Calculated properties

1. InAl4As4Sb (I-4m2), +2.4% biaxial strain in the (001) plane: MACE-MPA-0 (machine-learned potential) energy relative to the unstrained cell 6.377 meV/atom, mean in-plane stress, positive in tension 1.612 GPa
2. 4H-carborundum, ε = +2.4% along [11-20], all other strain components zero: LDA energy relative to the unstrained cell 8.876 meV/atom, uniaxial stress, positive in tension 11.55 GPa
3. AlBGa3Sb5 (No. 160), (0001) biaxial strain, ε_∥ = +3%, ε_⊥ = 0: PET-OMat-S (machine-learned potential) energy relative to the unstrained cell 17.47 meV/atom, mean in-plane stress, positive in tension 3.175 GPa
4. Ag4Mg5Tl (P4/mmm), +1.5% biaxial strain in the (001) plane: PBEsol (remark: doubtful) energy relative to the unstrained cell 3.142 meV/atom
5. GaInN3Sc (No. 156), under uniaxial strain of +1.5% in the [0001] direction: MACE-MPA-0 (machine-learned potential) energy relative to the unstrained cell 2.537 meV/atom, uniaxial stress, positive in tension 4.795 GPa
6. Ba2Bi2O5 (No. 46), biaxially strained by -4.5% in the (001) plane: PET-OMat-S (machine-learned potential) energy relative to the unstrained cell 32.89 meV/atom, mean in-plane stress, positive in tension -6.084 GPa
7. AgCu3Zn4 (No. 123), under uniaxial strain of +1.5% in the [001] direction: r2SCAN (remark: doubtful: the k-mesh, or the interpolation on it, may be too coarse) energy relative to the unstrained cell 0.486 meV/atom, uniaxial stress, positive in tension 0.552 GPa
8. BrCl2F4IK4 (No. 38), biaxially strained by -3% in the (001) plane: PBEsol energy relative to the unstrained cell 3.788 meV/atom, mean in-plane stress, positive in tension -0.767 GPa